Computed values

Crystal	Space group	Case	lab value	Method	Remark	Result
Ir2 O6 Sr1	No. 162	[11$\bar{2}$0]–[1$\bar{1}$00] shear strain: +3.6%	-	DFT-r2SCAN	doubtful; without LO-TO splitting	highest phonon wavenumber at q = 0 (without LO–TO splitting) 675 cm^-1
β-Ga2O3	C2/m	Zn on Ga's site next to interstitial Ga	-	DFT-r2SCAN	-	pair binding energy for ($\mathrm{Zn_{Ga}}$-$\mathrm{Ga_{i}}$)$^{2+}$ formed from $\mathrm{Zn_{Ga}}^{-}$ + $\mathrm{Ga_{i}}^{3+}$ (isolated defects minus complex) 2.23 eV
C4 Co1 Sc3	No. 71	-	-	DFT-r2SCAN	-	mean on-site interatomic force constant (IFC) for Sc 210 N/m; mean on-site interatomic force constant (IFC) for Co 218 N/m; mean on-site interatomic force constant (IFC) for C 269 N/m
Al3 Ge1	No. 221	-	-	PET-OMAD-S (machine-learned potential)	-	mean atomic volume 16.5 Å^3/atom
HfSSe	C2/c	-	-	HSE06+D3	-	mean interlayer spacing ⟨d⟩ 6.216 Å
Eu1 Ge2 Mo2 N1	No. 123	Eu-151 Moessbauer spectrometry	-	DFT-r2SCAN	-	δ(Eu) relative to EuF$_{3}$ -9.1 mm/s; Eu quadrupole interaction eQV_zz -4.02 mm/s; electric field gradient V$_{zz}$ at Eu -3.20 ×10²¹ V/m²; quadrupole asymmetry parameter for europium 0.00
Hf2 S4 Se4 Ta1 V1	No. 12	-	-	optB86b-vdW	doubtful: it includes the strain energy of another functional's geometry	energy relative to the composition-weighted average of HfTaS$_{2}$Se$_{2}$ and HfVS$_{2}$Se$_{2}$ in their P2/m forms -7.450 meV atom⁻¹
C$_{20}$H$_{22}$Br$_{2}$I$_{2}$N$_{8}$O$_{4}$S$_{2}$	No. 2	-	-	r2SCAN+rVV10	-	average Bader charge of Br -0.67 e
O4 Sr3 Zn1	No. 221	-	-	rigid-ion Morse (force field)	-	bulk modulus K 82 GPa
O8 Se1 Te3	No. 40	-	-	r2SCAN+D4	doubtful: the cell and its end members may not have kept one structure	energy relative to the composition-weighted average of SeO$_{2}$ and TeO$_{2}$ in their P42/mbc forms -0.537 meV atom⁻¹
barium pyrovanadate	No. 2	molybdenum at the vanadium position (5-fold site), on 1 of 8 sublattice sites	-	DFT-HSE06	-	lattice parameter along the a axis 7.139 Å; cell length b 7.448 Å; lattice constant c 7.642 Å; ⟨d⟩ from the doped site to its 5 NNs 1.908 Å; atomic volume change ΔΩ/Ω$_{0}$ 1.075 %
ferric vanadate	No. 82	-	FeVO4 (P-1): optical gap = 2.1 eV	r2SCAN+U	-	calculated minimum direct energy gap 2.94 eV
Mg4 N4 Zr1	No. 2	magnesium self-interstitial	-	r2SCAN with HSE06 band edges	further charges may be stable	ZPL energy for hole capture by the +1 charge state 2.08 eV; d$_{FC}$ (hole capture, initial charge state +1) 0.73 eV; mean energy of the phonons coupled to hole capture by a centre of charge +1 53 meV; lower bound on the electron–phonon coupling strength (Huang–Rhys S) for hole capture at defect charge +1 13.9; classical nonradiative hole-trapping barrier (defect charge +1 before capture) 0.62 eV; peak emission energy E$_{em}$ for hole capture at charge +1 (if radiative) 1.34 eV
Ni2 P1 Sr1	No. 166	-	-	DFT-r2SCAN	-	real relative permittivity (n² − k²) at 633 nm 0.37; optical dielectric constant (imaginary part, 633 nm) 10
As1 Cd2 P3 Si2	No. 5	carbon at the arsenic position, under the most favorable growth conditions for the defect	-	r2SCAN with HSE06 band edges	-	formation energy for E$_{F}$ in the middle of the band gap 2.08 eV
Pt1 S1 Se1	No. 12	temp. 600 K	-	r2SCAN+rVV10	-	median group velocity of heat-carrying phonons along the direction of highest thermal conductivity 2.2 km/s; median heat-carrier lifetime in the most thermally conductive direction 27 ps
Se3 Te5 V9	No. 1	-	-	MACE-MPA-0 (machine-learned potential)	-	Debye temperature Θ$_{D}$ from the average sound velocity 260.6 K
Ni1 Pt1 Ta2	No. 99	-	-	DFT-r2SCAN	-	calculated E$_{g}$^SOC 0.00 eV
As1 Ge3 La1 Rh6	No. 187	-	-	DFT-r2SCAN	-	mean atomic volume 15.8 Å^3/atom
Cr3 Si1 Ti2	No. 194	-	-	DFT-r2SCAN	-	bulk modulus K 200 GPa
As1 Ba1 Cl1 Sr1	No. 160	-	-	r2SCAN+rVV10 shifted to the HSE06 gap	-	long-wavelength refractive index 2.35; optical dielectric constant 5.51; real refractive index (589 nm) 2.81; long-wavelength birefringence 0.017; birefringence at a wavelength of 589 nm 0.122; direct absorption onset at α = 1 μm⁻¹ 1.96 eV
NaAg2HCl4	Fmm2	-	-	DFT-r2SCAN	-	m$_{e}$*[001] 0.30 m_e; effective mass of electrons along the crystallographic a axis 0.33 m_e; effective electron mass in the b direction 0.43 m_e
Mg1 Sb1	No. 61	-	-	r2SCAN and r2SCAN+rVV10	-	static ε$_{r}$ 18.4
Ta8 W1	No. 139	-	-	DFT-r2SCAN	-	resistivity at 300 K with current parallel to a 22 μΩ·cm; ρ (I ∥ c) at 300 K 13 μΩ·cm
zirconium trisulfide	No. 11	-	-	r2SCAN+rVV10	-	mean atomic volume 20.9 Å^3/atom
C$_{28}$H$_{32}$Br$_{2}$CuN$_{8}$O$_{2}$	No. 2	-	-	r2SCAN+rVV10	-	24 component of the elastic stiffness tensor in Voigt notation 2.4 GPa; 25 component of the elastic stiffness tensor in Voigt notation 0.4 GPa; 26 component of the elastic stiffness tensor in Voigt notation -0.3 GPa; 34 component of the elastic stiffness tensor in Voigt notation 7.6 GPa; 35 component of the elastic stiffness tensor in Voigt notation 3.1 GPa; 36 component of the elastic stiffness tensor in Voigt notation -1.1 GPa
KHoMo2O8	Pbcn	-	-	DFT-r2SCAN	-	shear modulus G 18.5 GPa; Young's modulus E 47.5 GPa; transverse contraction ratio 0.28; density 4.72 g/cm³; bulk modulus under hydrostatic loading 32.0 GPa; elastic anisotropy (universal index) 1.4
C$_{2}$H$_{12}$Cl$_{4}$N$_{4}$O$_{2}$OsS$_{2}$	No. 81	-	-	r2SCAN+rVV10	-	bulk modulus K 19 GPa
Ag4 Au1 In1	-	(100)-oriented film, approximately 13 Å thick, indexed in the unit cell of the ordered structure	-	MGGAC	-	mean density of states in a window of roughly ±0.2 eV centred on E$_{F}$ 0.273 states/eV per atom
PuOF	P4/nmm	-	-	DFT-r2SCAN	-	enthalpy of formation -3.83 eV per atom
Cl3 F1	No. 36	under 2 GPa pressure	-	TASK	-	calculated E$_{g}$^dir 3.401 eV
Ag1 Fe2 Ti3	No. 123	-	-	DFT-r2SCAN	-	normalized volume derivative of the magnetic moment, (V/M)(dM/dV) 2.87; bulk modulus under hydrostatic loading 121 GPa